[r2SCAN+rVV10] Ca3OSi (I41/a): magnetic moment = 0.00 μB/formula unit